Simulation summary

| formula | symmetry | functional | largest coupling of a longitudinal thickness vibration [%] | largest longitudinal piezoelectric strain coefficient [pC/N] | largest longitudinal piezoelectric stress coefficient [C/m²] | largest transverse coefficient e31,f of a clamped film [C/m²] | largest longitudinal piezoelectric voltage coefficient [mV m/N] | largest harvesting figure e31,f²/ε [GPa] |
|---|---|---|---|---|---|---|---|---|
| wurtzite lanthanum nitride | No. 186 | r2SCAN | 21.4 | 82.8 | 1.99 | 2.13 | 233.9 | 19.7 |